Calculated properties

crystal	method	remark	vibrational entropy at 300 K [k_B per atom]	vibrational zero-point energy [meV/atom]
Fe56Co25B14Zr5 amorphous alloy	r²SCAN	a learned potential made the glass	3.21	44.4
a-SiO2–B2O3–ZrO2 (82.7 mol% SiO2, 11.7 mol% B2O3, 5.6 mol% ZrO2)	r2SCAN+rVV10	a learned potential made the glass; the cells have voids	1.72	108
a-In2O3–MgO–SnO2–HfO2 (21.2 mol% In2O3, 35.2 mol% MgO, 27.9 mol% SnO2, 15.8 mol% HfO2)	r2SCAN+rVV10	a learned potential made the glass	2.41	65.9
a-Te68Se16Ge11Si5	r2SCAN+rVV10	a learned potential made the glass	5.68	21.8
a-Se87Te8Sb5	r2SCAN+rVV10	a learned potential made the glass	5.48	22.9
amorphous B59Si41 oxide	r2SCAN+rVV10	a learned potential made the glass	1.67	119
a-SiO2-MgO (molar ratio 80:20)	r2SCAN+rVV10	a learned potential made the glass	1.73	100
a-Se70Ge21P9	r2SCAN+rVV10	a learned potential made the glass	4.74	30.2